Computed values

crystal, space group, functional, remark, result
Al2Co8TiW, P3m1, PBEsol, -, cell volume (Z = 1) 138.6 Å³
GaSrAs, P3m1, PBEsol, -, unit cell volume 75.75 Å³; number of atoms in the cell 3
SnGeSi8, Cm, GFN1-xTB (tight binding), -, unit cell volume 460.3 Å³; number of formula units Z 2
AcFe3, P21/m, r2SCAN, -, unit cell volume 153.9 Å³; number of formula units Z 2; volume per atom 19.24 Å³
chalcopyrite AgAlS2, I-42d, LDA, -, unit cell volume (Z = 4) 322.2 Å³; volume per atom 20.14 Å³
HfNb3PdIn, P1, r2SCAN, -, cell volume V 220.5 Å³; number of atoms in the cell 12
In3Al2GaN5As, Cm, MACE-MPA-0 (machine-learned potential), -, cell volume (Z = 2) 359.2 Å³
BeMgH4, I41/amd, r2SCAN+rVV10, -, unit-cell volume 194.6 Å³; number of atoms in the cell 24; volume per atom 8.110 Å³
RhFe2Mn, I4/mmm, r2SCAN, doubtful: it relaxed to a cell whose proportions differ from the given one's by over 8%, volume of the conventional unit cell (8 atoms) 105.9 Å³; volume per atom 13.24 Å³
TiSiO4, P2, rigid-ion Morse (force field), -, unit cell volume 279.7 Å³; number of atoms in the cell 18
β-GeTe, -, LDA, -, unit-cell volume 201.6 Å³; number of atoms in the cell 8
TaKF6, Fm-3m, SevenNet-l3i5 (machine-learned potential), -, volume of the conventional unit cell 758.5 Å³; number of formula units Z 4
AgAuBr6, R-3, HISS, -, volume of the conventional unit cell (hexagonal axes) 693.2 Å³; number of atoms in the cell 24
NbAs, P4/nmm, PBEsol, -, conventional cell volume (4 atoms) 67.24 Å³; volume per atom 16.81 Å³
antifluorite K2Te, -, r2SCAN, -, unit cell volume (12 atoms) 546.4 Å³; volume per atom 45.53 Å³
WC-type NbN, P-6m2, AM05, -, unit cell volume 21.58 Å³; number of atoms in the cell 2